Simulation summary

BN (space group No. 42) by rev-vdW-DF2 => unit cell volume 71.57 Å³, number of formula units Z 4, volume per atom 8.947 Å³